Computed values

Al2VO4(OH)3 (C2/m) | r2SCAN | number of 1s electrons per hydrogen atom in filled states: 0.3 | occupied H 1s band center relative to the valence band maximum: -6.18 eV
Ca2Ag3AuAl4 (P-4m2) | r2SCAN | number of 4d electrons per silver atom in filled states: 9.8 | normalized first moment of the occupied Ag 4d projected density of states about E_F: -5.67 eV | number of 5d electrons per gold atom in filled states: 9.6 | normalized first moment of the occupied Au 5d projected density of states about E_F: -5.36 eV | number of 3p electrons per aluminum atom in filled states: 2.6 | normalized first moment of the occupied Al 3p projected density of states about E_F: -2.71 eV
Mg6PtAu2 (P-62m) | r2SCAN | number of 5d electrons per platinum atom in filled states: 9.6 | normalized first moment of the occupied Pt 5d projected density of states about E_F: -3.49 eV | number of 5d electrons per gold atom in filled states: 9.8 | normalized first moment of the occupied Au 5d projected density of states about E_F: -5.13 eV
trigonal Br6 Na1 Sn1 Tl1 (P3̄1c) | r2SCAN+rVV10 | number of 4p electrons per bromine atom in filled states: 5.4 | occupied Br 4p band center relative to the valence band maximum: -1.69 eV
Rb3CaMn2Br9 (P-3m1) | r2SCAN+U+rVV10 | number of 4p electrons per rubidium atom in filled states: 6.0 | occupied Rb 4p band center relative to the valence band maximum: -9.48 eV | number of 3d electrons per manganese atom in filled states: 5.2 | occupied Mn 3d band center relative to the valence band maximum: -2.89 eV | number of 4p electrons per bromine atom in filled states: 5.7 | occupied Br 4p band center relative to the valence band maximum: -1.40 eV
monoclinic Ag1 La3 Mn4 O12 (P2) | r2SCAN+U | number of 4d electrons per silver atom in filled states: 9.9 | normalized first moment of the occupied Ag 4d projected density of states about E_F: -1.87 eV | number of 5d electrons per lanthanum atom in filled states: 1.1 | normalized first moment of the occupied La 5d projected density of states about E_F: -3.92 eV | number of 4f electrons per lanthanum atom in filled states: 0.2 | normalized first moment of the occupied La 4f projected density of states about E_F: -2.96 eV
cubic Co6 Ga1 Y12 (Im3̄) | r2SCAN | number of 4p electrons per gallium atom in filled states: 2.7 | normalized first moment of the occupied Ga 4p projected density of states about E_F: -1.28 eV
orthorhombic Ca2 Mn1 Se3 (Pnma) | r2SCAN | number of 3d electrons per manganese atom in filled states: 5.4 | occupied Mn 3d band center relative to the valence band maximum: -2.57 eV | number of 4p electrons per selenium atom in filled states: 5.3 | occupied Se 4p band center relative to the valence band maximum: -2.25 eV
Sc3O2N (Immm) | r2SCAN | number of 3d electrons per scandium atom in filled states: 1.6 | normalized first moment of the occupied Sc 3d projected density of states about E_F: -4.20 eV | number of 2p electrons per oxygen atom in filled states: 5.0 | normalized first moment of the occupied O 2p projected density of states about E_F: -7.10 eV | number of 2p electrons per nitrogen atom in filled states: 4.2 | normalized first moment of the occupied N 2p projected density of states about E_F: -4.95 eV
SrMn2(P2O7)2 (P-1) | r2SCAN+U | number of 3d electrons per manganese atom in filled states: 4.8 | occupied Mn 3d band center relative to the valence band maximum: -3.59 eV | number of 3p electrons per phosphorus atom in filled states: 1.1 | occupied P 3p band center relative to the valence band maximum: -5.95 eV | number of 2p electrons per oxygen atom in filled states: 5.1 | occupied O 2p band center relative to the valence band maximum: -3.59 eV
monoclinic Fr2 O2 S2 U1 (C2/m) | r2SCAN+rVV10 | number of 3p electrons per sulfur atom in filled states: 4.7 | occupied S 3p band center relative to the valence band maximum: -0.88 eV
hexagonal Al1 Ga1 La1 (P6̄m2) | r2SCAN | number of 5d electrons per lanthanum atom in filled states: 2.0 | normalized first moment of the occupied La 5d projected density of states about E_F: -1.57 eV | number of 4f electrons per lanthanum atom in filled states: 0.1 | normalized first moment of the occupied La 4f projected density of states about E_F: -1.38 eV | number of 4s electrons per gallium atom in filled states: 1.0 | normalized first moment of the occupied Ga 4s projected density of states about E_F: -6.61 eV